First-principles data

## Li₂ZnGeO₄ (space group Pmn2₁)
r2SCAN shifted to the HSE06 gap results
n(0): 1.73
optical dielectric constant: 2.98
optical constant n at 589 nm: 1.75
double refraction at long wavelengths: 0.017
birefringence value (Δn) at λ = 589 nm: 0.019
Abbe value: 45

## C₃₄H₃₁NO₂ (space group P1)
r2SCAN+rVV10 shifted to the HSE06 gap results
n(0): 1.79
optical dielectric constant: 3.20
optical constant n at 589 nm: 1.83
double refraction at long wavelengths: 0.142
birefringence value (Δn) at λ = 589 nm: 0.157
Abbe value: 25

## Cs₂Ag₂HgCl₆ (space group R3̄m)
r2SCAN+rVV10 shifted to the HSE06 gap results
n(0): 1.87
optical dielectric constant: 3.48
optical constant n at 589 nm: 1.95
double refraction at long wavelengths: 0.057
birefringence value (Δn) at λ = 589 nm: 0.100
optical absorption edge at 1 μm⁻¹ (direct transitions only): 2.53 eV

## CsPbScCl₆ (space group P312)
r2SCAN+rVV10 shifted to the HSE06 gap results
n(0): 1.73
optical dielectric constant: 2.99
optical constant n at 589 nm: 1.77
double refraction at long wavelengths: 0.051
birefringence value (Δn) at λ = 589 nm: 0.060
Abbe value: 27

## Rb3TbEr2S6 (space group C2/m)
r2SCAN+rVV10 shifted to the HSE06 gap results
n(0): 2.15
optical dielectric constant: 4.62
optical constant n at 589 nm: 2.24
double refraction at long wavelengths: 0.083
birefringence value (Δn) at λ = 589 nm: 0.105
Abbe value: 16

## Sr₂InSbS₅ (space group Cmc2₁)
r2SCAN+rVV10 shifted to the HSE06 gap results
n(0): 2.65
optical dielectric constant: 7.03
optical constant n at 589 nm: 2.93
double refraction at long wavelengths: 0.190
birefringence value (Δn) at λ = 589 nm: 0.300
optical absorption edge at 1 μm⁻¹ (direct transitions only): 2.43 eV

## weberite-type Cd₂Sb₂O₇
r2SCAN shifted to the HSE06 gap results
n(0): 1.97
optical dielectric constant: 3.88
optical constant n at 589 nm: 2.02
double refraction at long wavelengths: 0.021
birefringence value (Δn) at λ = 589 nm: 0.025
optical absorption edge at 1 μm⁻¹ (direct transitions only): 3.63 eV

## Na₃LiNiTeO₆ (space group C2)
r2SCAN+U shifted to the HSE06 gap results
n(0): 1.77
optical dielectric constant: 3.15
optical constant n at 589 nm: 1.80
double refraction at long wavelengths: 0.042
birefringence value (Δn) at λ = 589 nm: 0.046
Abbe value: 38

## Fe₂(CO₃)₃ (space group R3)
r2SCAN+U shifted to the HSE06 gap results
n(0): 1.81
optical dielectric constant: 3.28
optical constant n at 589 nm: 1.88
double refraction at long wavelengths: 0.003
birefringence value (Δn) at λ = 589 nm: 0.007
Abbe value: 14

## Hf₂ON₂ (space group P1)
r2SCAN shifted to the HSE06 gap results
n(0): 2.48
optical dielectric constant: 6.17
optical constant n at 589 nm: 2.58
double refraction at long wavelengths: 0.031
birefringence value (Δn) at λ = 589 nm: 0.038
Abbe value: 20

## K2PtCl4 (space group P4/mmm)
r2SCAN+rVV10 shifted to the HSE06 gap results
n(0): 1.74
optical dielectric constant: 3.03
optical constant n at 589 nm: 1.77
double refraction at long wavelengths: 0.152
birefringence value (Δn) at λ = 589 nm: 0.165
Abbe value: 34
measured: refractive index 1.67 (tetragonal, at 589 nm, greatest principal value)

## Fe₉O₁₀ (space group P1̄)
r2SCAN+U shifted to the HSE06 gap results
n(0): 2.31
optical dielectric constant: 5.32
optical constant n at 589 nm: 2.26
double refraction at long wavelengths: 0.187
birefringence value (Δn) at λ = 589 nm: 0.629
optical absorption edge at 1 μm⁻¹ (direct transitions only): 1.80 eV